DFT-r2SCAN predicts that CaGeSeO6 [P312] (at 300 K) has an intragrain lattice thermal conductivity along a for a grain size of 100 nm of 11 W/mK, a b-axis κ_ph within one 100 nm crystallite of 11 W/mK and a grain-interior phonon thermal conductivity parallel to c at 100 nm grain size of 4.4 W/mK.